{"formula": "In3Cu5O4", "sg": "Pm", "xc": "GGA-PBE", "volume of the unit cell [Å³]": 201.5, "number of formula units Z": 1}
{"formula": "PdTaNbS4Se2", "sg": "Cm, no. 8", "xc": "HSE06+D3(BJ)", "conventional cell volume [Å³]": 338.0, "number of atoms in the cell": 18}
{"formula": "tungsten phosphide", "sg": "P-6m2, no. 187", "xc": "PET-MAD-S 1.6 (machine-learned potential)", "unit cell volume (Z = 1) [Å³]": 29.03}
{"formula": "Ti2N2O", "sg": "Cmc21, no. 36", "xc": "r²SCAN", "conventional cell volume (Z = 4) [Å³]": 327.1}
{"formula": "Li4BaMgTe4", "sg": "P2/m, no. 10", "xc": "HSEsol", "unit cell volume [Å³]": 269.6, "number of formula units Z": 1}
{"formula": "Ho3Rh2Ge3", "sg": "Cmcm, no. 63", "xc": "r2SCAN+rVV10", "volume of the conventional unit cell [Å³]": 620.2, "number of atoms in the cell": 32}
{"formula": "niobium diarsenide", "sg": "C2/m, no. 12", "xc": "SOGGA", "cell volume V (Z = 4) [Å³]": 209.7, "volume per atom [Å³]": 17.48}
{"formula": "Sc3Zr", "sg": "Pmmn", "xc": "r²SCAN", "conventional cell volume (8 atoms) [Å³]": 194.2, "volume per atom [Å³]": 24.28}
{"formula": "Ba2Cu2PAs", "sg": "P-6m2, no. 187", "xc": "OFR2", "conventional cell volume [Å³]": 141.0, "number of formula units Z": 1}
{"formula": "strontium dithionate", "sg": "P21/c, no. 14", "xc": "r²SCAN", "unit-cell volume (18 atoms) [Å³]": 336.6, "volume per atom [Å³]": 18.70}
{"formula": "Mg2CdZnSe4", "sg": "P3m1, no. 156", "xc": "r²SCAN", "volume of the conventional unit cell [Å³]": 208.2, "number of formula units Z": 1, "volume per atom [Å³]": 26.02}
{"formula": "Ba2Zn3", "sg": "R-3m, no. 166", "xc": "MACE-MPA-0 (machine-learned potential)", "conventional cell volume (hexagonal axes) [Å³]": 515.1, "number of atoms in the cell": 15}